Computed values

[PET-OMAD-S (machine-learned potential)] Ti2Ga [Immm]: volume of the conventional unit cell = 94.30 Å³, number of formula units Z = 2
[rSCAN] zinc-blende BeSe [F-43m]: volume of the conventional unit cell (Z = 4) = 137.2 Å³
[r²SCAN] cubic BiRhTe [P2_13]: volume of the conventional unit cell = 283.3 Å³, number of atoms in the cell = 12
[SevenNet-0 (machine-learned potential)] RhAlCu2 [Pmm2]: volume of the conventional unit cell (Z = 2) = 107.0 Å³
[MACE-MPA-0 (machine-learned potential)] cubic MgIr2Al [Fm-3m]: volume of the conventional unit cell (16 atoms) = 228.9 Å³
[PBEsol+D3(BJ)] chalcopyrite LiInTe2 [I-42d]: volume of the conventional unit cell (16 atoms) = 492.0 Å³
[SCAN] cubic TiMnRhSi [F-43m]: volume of the conventional unit cell (16 atoms) = 198.8 Å³
[AM05] orthorhombic SrAgZn2In [Imm2]: volume of the conventional unit cell (Z = 2) = 222.5 Å³
[r²SCAN] trigonal Ba3Sc2WO9 [P-3m1]: volume of the conventional unit cell = 209.9 Å³, number of atoms in the cell = 15
[DFT-LDA] trigonal ordered ZnSe0.5Te0.5 [P3m1]: volume of the conventional unit cell (4 atoms) = 98.24 Å³
[MACE-MPA-0 (machine-learned potential)] tetragonal FePt2Ni [P4/mmm]: volume of the conventional unit cell = 55.12 Å³, number of formula units Z = 1
[r²SCAN] Ba2YRe2Co2Si4 [I-4m2]: volume of the conventional unit cell (22 atoms) = 500.9 Å³
[r²SCAN] cubic MnCo [Pm-3m]: volume of the conventional unit cell = 22.97 Å³, number of atoms in the cell = 2
[r²SCAN] orthorhombic Nb2CSi [Pmmn]: volume of the conventional unit cell = 114.0 Å³, number of formula units Z = 2, volume per atom = 14.25 Å³
[r²SCAN] HNiOCl [R3m]: volume of the conventional unit cell (hexagonal axes, 12 atoms) = 157.5 Å³
[r2SCAN+rVV10] Tl2Pd3Se4 [Fmmm]: volume of the conventional unit cell (36 atoms) = 855.0 Å³, volume per atom = 23.75 Å³